{"formula": "monoclinic ordered BiSbSe0.5S0.5Te2", "sg": "No. 10", "xc": "r2SCAN0", "remark": "doubtful: it includes the strain energy of another functional's geometry", "excess enthalpy over a mechanical mixture of P2/m BiSbSeTe2 and P2/m BiSbSTe2 [meV atom⁻¹]": 4.359}
{"formula": "hexagonal BeO(11-20)/orthorhombic Si2N2O(010) heterojunction", "xc": "r2SCAN+rVV10 with HSE06 band edges", "valence band offset of the film with respect to the substrate [eV]": -1.87, "conduction band offset of the film with respect to the substrate [eV]": 1.07}